Calculated properties

orthorhombic ZnBa2O3 [Immm] was studied in BEEF-vdW, where its cell volume V (Z = 2) equals 219.8 Å³. Within PBEsol+D3, hexagonal KGeP [P6_3mc] is found to have a conventional cell volume (Z = 2) of 144.9 Å³. Within r²SCAN, orthorhombic BePa2B10 [Cmmm] is found to have a cell volume V (Z = 4) of 494.0 Å³ and a volume per atom of 9.500 Å³. Y2TiSnO7 [Imma] was studied in r2SCAN+rVV10, where its conventional cell volume equals 534.6 Å³ and its number of atoms in the cell equals 44. Within r2SCAN+U, MgMnO3 [R-3] is found to have a unit cell volume (hexagonal axes, 30 atoms) of 290.1 Å³ and a volume per atom of 9.670 Å³. tetragonal ZnCd2Te3 [I-4m2] was studied in RPBE, where its conventional cell volume (12 atoms) equals 421.4 Å³. Ge5C2F2 [P-3m1] was studied in r2SCAN+rVV10, where its unit cell volume equals 135.5 Å³ and its number of atoms in the cell equals 9. cubic Au (gold) [Fm-3m] was studied in MACE-MPA-0 (machine-learned potential), where its cell volume V (4 atoms) equals 72.33 Å³. Within vdW-DF3-opt2, trigonal La2PbSe3 [P-3m1] is found to have a volume of the conventional unit cell (6 atoms) of 171.8 Å³. Within GGA-PBE, rhombohedral Nb3Ta3Ge2 [R32] is found to have a conventional cell volume (hexagonal axes) of 414.7 Å³, a number of formula units Z of 3 and a volume per atom of 17.28 Å³. Ti2PtNiSi4 [Pm] was studied in GGA-PBE, where its unit cell volume equals 119.6 Å³, its number of atoms in the cell equals 8 and its volume per atom equals 14.96 Å³. tetragonal Au4Ag5 [I4/mmm] was studied in r²SCAN, where its unit-cell volume equals 312.7 Å³ and its number of formula units Z equals 2. monoclinic VCrSe4 [P2/m] was studied in r2SCAN+rVV10, where its unit-cell volume (Z = 1) equals 125.3 Å³. WSe2 [P63mc] was studied in LDA, where its cell volume equals 238.7 Å³ and its number of atoms in the cell equals 12. Within r²SCAN, LaCu2Si [R-3m] is found to have a volume of the unit cell (hexagonal axes) of 222.4 Å³ and a number of formula units Z of 3. cubic AlAu2Ti [Fm-3m] was studied in optB88-vdW, where its unit cell volume (16 atoms) equals 269.2 Å³. Within r²SCAN, tetragonal Zn2NaRbP2 [P4mm] is found to have a volume of the conventional unit cell (6 atoms) of 136.9 Å³. tetragonal GaMo2W [P4_2/mmc] was studied in r²SCAN, where its conventional cell volume equals 121.1 Å³ and its number of formula units Z equals 2. orthorhombic CdCu2SiS4 [Pmn2_1] was studied in r2SCAN+rVV10, where its volume of the conventional unit cell (16 atoms) equals 301.9 Å³. orthorhombic Ge2Ta2O7 [Cmc2_1] was studied in r²SCAN, where its unit-cell volume (Z = 4) equals 580.8 Å³. Within SOGGA11, rhombohedral Al3AuZr2 [R-3m] is found to have a unit cell volume (hexagonal axes) of 323.7 Å³ and a number of atoms in the cell of 18. Pd2NiGe2Si [P-4m2] was studied in SevenNet-l3i5 (machine-learned potential), where its cell volume equals 91.22 Å³ and its number of formula units Z equals 1. Within GGA-PBE, hexagonal LiCl (lithium chloride) [P6_3/mmc] is found to have a volume of the unit cell (4 atoms) of 68.10 Å³. Within PET-OMAD-S (machine-learned potential), orthorhombic GaPtYCa [Amm2] is found to have a cell volume V (Z = 2) of 182.2 Å³ and a volume per atom of 22.77 Å³. tetragonal Al2Ru [P4/mmm] was studied in r2SCAN+SOC, where its cell volume V (3 atoms) equals 50.00 Å³ and its volume per atom equals 16.67 Å³. Within GGA-PBE, rhombohedral Zr2CN [R-3m] is found to have a cell volume V (hexagonal axes) of 151.4 Å³ and a number of formula units Z of 3. monoclinic Au3AgCa2Ge2S4Se4 [P2] was studied in r²SCAN, where its volume of the unit cell (16 atoms) equals 405.5 Å³. Ba4SbBr5 [C2/m] was studied in GGA-PBEsol, where its unit cell volume equals 777.5 Å³ and its number of atoms in the cell equals 20. 2H delafossite copper aluminum oxide was studied in rev-vdW-DF2, where its unit cell volume (Z = 2) equals 81.51 Å³. cubic BiIrK [P2_13] was studied in r²SCAN, where its unit cell volume (Z = 4) equals 380.2 Å³. Within GGA-PBEsol, trigonal Sn2Cd2S3Te [P3m1] is found to have a volume of the conventional unit cell of 230.0 Å³ and a number of formula units Z of 1. Within HSE06+D3, tetragonal Ag2Y [I4/mmm] is found to have a conventional cell volume (Z = 2) of 121.0 Å³.